Calculated properties

Q: What does DFT (LDA) give for tetragonal SnPbTe2 in P4/mmm, tetragonal (remark: doubtful: the gap is so narrow that the bands may be crossed or inverted)?
A: The calculated energy gap is 0.0 eV.